Calculated properties

r2SCAN+rVV10 gives NbRh4Sc (F-43m, cubic) a unit cell volume of 375.8 Å³ and a number of atoms in the cell of 24.
r2SCAN meta-GGA predicts that CoRu7Sb4Sc4 (P-43m, cubic) has a unit cell volume (Z = 1) of 254.1 Å³ and a volume per atom of 15.88 Å³.
r2SCAN+rVV10 gives Fe2Ga (I4/mcm, tetragonal) a unit cell volume of 154.8 Å³ and a number of formula units Z of 4.
r2SCAN+rVV10 gives FeHO2 (R3m, rhombohedral) a unit cell volume (hexagonal axes) of 110.9 Å³, a number of formula units Z of 3 and a volume per atom of 9.240 Å³.
HSE06 hybrid DFT gives A15 W3Si (Pm-3n) a unit cell volume (8 atoms) of 117.9 Å³ and a volume per atom of 14.74 Å³.
r2SCAN+U predicts that MnPtSO6 (P-31c) has a unit cell volume of 185.9 Å³, a number of formula units Z of 2 and a volume per atom of 10.33 Å³.
DFT (PBEsol) gives AsCsKLi4P (Pmm2, orthorhombic) a unit cell volume of 190.4 Å³, a number of formula units Z of 1 and a volume per atom of 23.80 Å³.
DFT-LDA predicts that CdHgZn2Se3Te (P1) has a unit cell volume of 207.6 Å³ and a number of formula units Z of 1.